Calculated properties

Within r2SCAN+rVV10, BaCu2Si2N (I4/mmm) is found to have a unit cell volume (Z = 2) of 196.7 Å³.
Within PBE, La3Os2O10 (C2/m) is found to have a unit cell volume of 402.6 Å³ and a number of atoms in the cell of 30.
Ir3Ni3GeSi5 (Pmm2) was studied in r²SCAN, where its cell volume equals 153.6 Å³ and its number of formula units Z equals 1.
Within SevenNet-0 (machine-learned potential), LiTi2IO6 (R3) is found to have a unit cell volume (hexagonal axes) of 340.9 Å³ and a number of formula units Z of 3.
Ba6Lu2Mo3O18 (R-3m) was studied in r²SCAN, where its unit cell volume (hexagonal axes, 87 atoms) equals 1261 Å³.
Within LDA, LiPbAlAs2 (Pmmm) is found to have a conventional cell volume (5 atoms) of 121.4 Å³.
Mn2PtGa2 (R-3m) was studied in r2SCAN+rVV10, where its volume of the unit cell (hexagonal axes, 15 atoms) equals 216.8 Å³.
SrMnSbF (P4/nmm) was studied in r²SCAN, where its conventional cell volume (8 atoms) equals 176.9 Å³.